With HSE06 hybrid DFT, we obtain for C on O's site next to Cl on O's site in monoclinic ZrO2 (space group P21/c) (remark: a level of C_O–Cl_O may be missing) a binding energy E_b for C_O⁺³ + Cl_O⁺¹ → (C_O–Cl_O)⁺⁴ (> 0 is attractive) of -0.08 eV, a binding energy E_b for C_O⁺² + Cl_O⁺¹ → (C_O–Cl_O)⁺³ (> 0 is attractive) of 0.35 eV, a binding energy E_b for C_O⁻² + Cl_O⁺¹ → (C_O–Cl_O)⁻¹ (> 0 is attractive) of 0.66 eV and a binding energy E_b for C_O⁻² + Cl_O⁰ → (C_O–Cl_O)⁻² (> 0 is attractive) of 0.36 eV.
With HSE06 hybrid DFT, we obtain for the complex formed by a Hf atom occupying an Al lattice site and a Si atom occupying an Al lattice site in α-Al2O3 (remark: Hf_Al–Si_Al(-4) can rearrange into a lower defect; some electrons of Hf_Al–Si_Al(-4) may be the host's own; some electrons of Hf_Al(-2) may be the host's own; some electrons of Si_Al(-3) may be the host's own) a binding energy E_b for n-type limit, E_F = E_c (> 0 is attractive) of 2.07 eV.